Simulation summary

Nb4VO12 in P1; r²SCAN+U; E_f: -2.9 eV per atom
Ta4Mo intermetallic in P-1, triclinic; PBEsol+DMFT; max. long-lived d moment (PM state): 0.108 Bohr magnetons; maximum equal-time d-shell moment: 1.702 Bohr magnetons; quasiparticle mass enhancement factor m*/mb: 1.011